At the r²SCAN with HSE06 band edges level, molybdenum replacing vanadium (Mo(V)) in scheelite-type YVO4 (remark: further charges may be stable) shows a zero-phonon line (ZPL) for hole capture at q = 0 of 3.48 eV, a relaxation energy E_rel (hole capture, initial charge 0) of 0.69 eV, an average phonon energy ⟨ħω⟩ for hole trapping at a defect of charge 0 of 88 meV and a PL peak position for radiative hole capture by the 0 charge state of 2.79 eV.